Computed values

TiC (space group P63/mmc) by DFT (PBEsol) -> unit cell volume (4 atoms) 42.06 Å³, volume per atom 10.51 Å³